First-principles data

| Crystal | Space group | Theory | Result |
|---|---|---|---|
| tetragonal La2Rh3AgSn4 | P-4m2 | DFT-r2SCAN | cell volume per atom 22.5 A^3/atom |
| tetragonal SrCaFeO4 | I4mm | r2SCAN+U | volume-normalised absorption cross-section of a small spherical particle in water over 400–700 nm 8.0 μm²/μm³; volume-normalised absorption cross-section of a small spherical particle in water over 700–1350 nm 17 μm²/μm³ |
| cubic RhCo2 | Fd-3m | DFT (LDA) | N(E) within ~0.2 eV of EF 1.298 states/eV per atom; spin polarization near the Fermi level -74.13 %; largest local magnetic moment (spin contribution) 1.802 μB |
| monoclinic Ba2Sr2Ag3 | C2/m | DFT-r2SCAN | 5d-projected local density of states at the Fermi level per eV per barium atom 0.90; 4d-projected local density of states at the Fermi level per eV per strontium atom 0.71; 4d-projected local density of states at the Fermi level per eV per silver atom 0.021 |
| triclinic C7H4Ag2O6S | P-1 | r2SCAN+rVV10 | me* (DOS) 2.9 m_e; CB effective density of states at 300 K 1.2e+20 cm⁻³; gap to the next-higher conduction band 0.02 eV; mh* 4.6 m_e; density of states effective mass of holes 4.9 m_e; VB effective density of states at 300 K 2.7e+20 cm⁻³ |
| MgTiO3(10-14) on a K2S3(100) substrate | - | r2SCAN+rVV10 with HSE06 band edges | barrier height for holes going from MgTiO3 to K2S3 -2.54 eV; barrier height for electrons going from K2S3 to MgTiO3 0.356 eV |
| cubic Ba3SiO5 | P-43m | DFT-r2SCAN | αe 2.66; electron-polaron binding energy Eb 133 meV; polaronic electron mass 0.75 m_e; hole–LO-phonon Fröhlich coupling αh 5.93; average longitudinal optical (LO) phonon energy 48 meV |
| tetragonal Rb2KTaSe4 | I-42m | DFT-HSE06 | theoretical energy gap 2.88 eV |